| crystal | space group | case | method | remark | result |
|---|---|---|---|---|---|
| Ti4AlN3 MAX phase | - | (10-10) biaxial strain, ε = +2% | GFN1-xTB (tight binding) | - | strain energy 7.834 meV/atom; average of the two in-plane principal stresses (tension taken as positive) 5.929 GPa |
| double perovskite LiLa2NbO6 | - | (001) biaxial strain, ε = -2.4% | DFT (r2SCAN) | - | strain energy 8.704 meV/atom; average of the two in-plane principal stresses (tension taken as positive) -4.396 GPa |
| monoclinic copper germanium sulfide | - | +1.5% (010) biaxial strain, out-of-plane dimension fixed | DFT (r2SCAN) | - | strain energy 4.736 meV/atom; average of the two in-plane principal stresses (tension taken as positive) 2.671 GPa |
| TaW3 | Immm | (001) biaxial strain, ε = +2% | PET-OMAD-S (machine-learned potential) | - | strain energy 15.12 meV/atom; average of the two in-plane principal stresses (tension taken as positive) 7.337 GPa |
| VNbO5 | P4/nmm | +0.75% uniaxial strain along [100] | PET-OMAD-S+D3(BJ) (machine-learned potential) | - | strain energy 0.278 meV/atom; uniaxial normal stress (compression negative) 0.933 GPa |
| zinc-blende SiGe | F-43m | (111) biaxial strain, ε = +0.5% | SevenNet-l3i5 (machine-learned potential) | - | strain energy 0.522 meV/atom; average of the two in-plane principal stresses (tension taken as positive) 0.761 GPa |
| zinc tantalate | C2 | (001) biaxial strain, ε = +2.4% | DFT (r2SCAN) | doubtful | strain energy 11.19 meV/atom |
| WAl5 | R32 | +3.6% uniaxial strain along [1-100] | PET-MAD-S 1.6 (machine-learned potential) | - | strain energy 9.083 meV/atom; uniaxial normal stress (compression negative) 5.096 GPa |
| hcp Ni | P63/mmc | -3% biaxial strain in the (10-10) plane | MEAM (force field) | - | strain energy 24.04 meV/atom; average of the two in-plane principal stresses (tension taken as positive) -12.26 GPa |
| RbZnAuTe2 | Cmme | -2.4% biaxial strain in the (010) plane | DFT (r2SCAN) | - | strain energy 4.128 meV/atom; average of the two in-plane principal stresses (tension taken as positive) -0.801 GPa |
| NbCo2Cu | Fm-3m | (001) biaxial strain, ε = +1.5% | PET-OMAD-S (machine-learned potential) | - | strain energy 1.081 meV/atom; average of the two in-plane principal stresses (tension taken as positive) 1.357 GPa |
| alpha-PbO | P4/nmm | -1% uniaxial strain along [100] | r²SCAN+rVV10 | - | strain energy 0.009 meV/atom; uniaxial normal stress (compression negative) -0.006 GPa |
| barium tetragermanate | P321 | +1.6% (11-20) biaxial strain, out-of-plane dimension fixed | rigid-ion Morse (force field) | - | strain energy 4.218 meV/atom; average of the two in-plane principal stresses (tension taken as positive) 2.925 GPa |
| Al2PAs | R-3m | (0001) biaxial strain, ε = +2.4% | GFN1-xTB (tight binding) | - | strain energy 7.169 meV/atom; average of the two in-plane principal stresses (tension taken as positive) 2.990 GPa |
| Mg2Al2Te4Se | P-3m1 | -0.5% [1-100] uniaxial strain | vdW-DF2 | - | strain energy 0.138 meV/atom; uniaxial normal stress (compression negative) -0.255 GPa |
| In3GaAs4 | P-4m2 | (110) biaxial strain, ε = +0.75% | DFT (r2SCAN) | - | strain energy 0.826 meV/atom; average of the two in-plane principal stresses (tension taken as positive) 0.647 GPa |
| RbKZnSn | P2_1/m | +3.6% (001) biaxial strain, out-of-plane dimension fixed | CHGNet 0.3.0+D3(BJ) (machine-learned potential) | doubtful: it relaxed to a cell whose proportions differ from the given one's by over 8% | strain energy 7.030 meV/atom; average of the two in-plane principal stresses (tension taken as positive) 0.823 GPa |
| rhombohedral arsenic tritelluride | - | -3% [0001] uniaxial strain | HSE06+D3(BJ) | - | strain energy 4.568 meV/atom; uniaxial normal stress (compression negative) -1.833 GPa |
| zirconium germanate | Cmmm | (001) biaxial strain, ε = +0.75% | rigid-ion Morse (force field) | - | strain energy 1.973 meV/atom; average of the two in-plane principal stresses (tension taken as positive) 3.785 GPa |
| tausonite (STO) | - | +2.4% (111) biaxial strain, out-of-plane dimension fixed | rigid-ion Morse (force field) | - | strain energy 17.10 meV/atom; average of the two in-plane principal stresses (tension taken as positive) 8.928 GPa |
| CrPt7 | I4/mmm | +1.5% uniaxial strain along [001] | DFT (PBEsol) | doubtful | strain energy 2.356 meV/atom |
| Heusler MnCo2Si | - | (001) biaxial strain, ε = -0.5% | PET-OMat-S (machine-learned potential) | - | strain energy 0.441 meV/atom; average of the two in-plane principal stresses (tension taken as positive) -1.206 GPa |
| MgZnO2 | P-4m2 | -1% [001] uniaxial strain | BLYP | - | strain energy 0.217 meV/atom; uniaxial normal stress (compression negative) -0.501 GPa |
| Ga4SnSb2Te | Fmm2 | (001) biaxial strain, ε = +0.8% | DFT (r2SCAN) | - | strain energy 0.803 meV/atom; average of the two in-plane principal stresses (tension taken as positive) 0.546 GPa |
| hexagonal indium nitride | - | [11-20], [1-100] shear strain component = +1.5% | WC | - | strain energy 0.553 meV/atom; shear stress 0.745 GPa |
| NbAs | I41md | +2.4% biaxial strain in the (100) plane, other dimensions held | DFT (PBEsol) | - | strain energy 21.73 meV/atom; average of the two in-plane principal stresses (tension taken as positive) 8.107 GPa |
| Ga2Al4N3As3 | Cm | +0.8% uniaxial strain along [100] | HISS | - | strain energy 0.304 meV/atom; uniaxial normal stress (compression negative) 0.855 GPa |
| Zr2CoSi2 | C2/m | uniaxial [001] strain of +1.5%, laterally clamped | SevenNet-0 (machine-learned potential) | - | strain energy 2.478 meV/atom; uniaxial normal stress (compression negative) 3.235 GPa |
| calcium scandate | Pnma | uniaxial [010] strain of +4.5%, laterally clamped | DFT (r2SCAN) | doubtful: two programs disagree under PBEsol | strain energy 23.23 meV/atom |
| Ruddlesden-Popper K3Zn2F7 | - | (100) biaxial strain, ε = +1.6% | DFT (PBEsol) | - | strain energy 2.484 meV/atom; average of the two in-plane principal stresses (tension taken as positive) 1.657 GPa |
| SnSi4C | Imm2 | (001) biaxial strain, ε = -3.6% | PET-OMAD-S (machine-learned potential) | - | strain energy 22.46 meV/atom; average of the two in-plane principal stresses (tension taken as positive) -5.617 GPa |
| In2Al2N3P | Cm | +1% [001] uniaxial strain | DFT (LDA) | - | strain energy 0.766 meV/atom; uniaxial normal stress (compression negative) 1.670 GPa |